Simulation summary

Task: estimate the PET-OMat-S (machine-learned potential) result for Lu3PBi2 (space group P-3m1).
Answer: unit cell volume 160.8 Å³ and number of atoms in the cell 6

Q: What does r2SCAN+U give for LiFe(HPO3)2 (space group I-42d)?
A: The unit cell volume is 1123 Å³, the number of formula units Z is 8 and the volume per atom is 11.70 Å³.

Task: estimate the PBEsol result for Nb3Rh (space group Pm-3n).
Answer: unit cell volume 133.1 Å³, number of atoms in the cell 8 and volume per atom 16.63 Å³

Q: What does PBEsol give for Ca2Sb2O7 (space group C2/m)?
A: The unit cell volume is 354.0 Å³ and the number of formula units Z is 2.

Task: estimate the PET-OMat-S (machine-learned potential) result for PbHgSn2SeS3 (space group Cm).
Answer: unit cell volume 413.1 Å³, number of formula units Z 2 and volume per atom 25.82 Å³

Task: estimate the LDA result for TaGa3 (space group Pm-3m).
Answer: unit cell volume (Z = 1) 61.05 Å³

Q: What does r2SCAN+rVV10 give for CsPuAu2Sb2 (space group P-3m1)?
A: The unit cell volume (6 atoms) is 183.4 Å³.

Q: What does r2SCAN0 give for chalcopyrite silver aluminum disulfide?
A: The unit cell volume (Z = 4) is 339.0 Å³.

Task: estimate the r2SCAN result for Zr3B4C (space group R-3m).
Answer: unit cell volume (hexagonal axes, 48 atoms) 527.5 Å³

Task: estimate the rVV10 result for Ga2TeS4 (space group C2/m).
Answer: unit cell volume 339.4 Å³, number of atoms in the cell 14 and volume per atom 24.24 Å³

Task: estimate the r2SCAN+rVV10 result for GeAs2Se5 (space group P2).
Answer: unit cell volume 225.7 Å³ and number of atoms in the cell 8

Q: What does r2SCAN give for CsTaSe3 (space group Cmc2_1)?
A: The unit cell volume (Z = 4) is 636.0 Å³.